Simulation summary

Crystal & Space group & Theory & Conventional cell volume (14 atoms) [Å³] & Volume per atom [Å³] \\
\hline
BaIn2O4 & P21/m & DFT (PBEsol) & 227.4 & 16.24 \\